Computed values

| Compound | Symmetry | Functional | 5p-projected electron count per In site in the occupied bands | DOS-weighted average of E − E_F over occupied In 5p states [eV] |
|---|---|---|---|---|
| In3La5Sr | P-62m, no. 189 | DFT (r2SCAN) | 2.4 | -1.11 |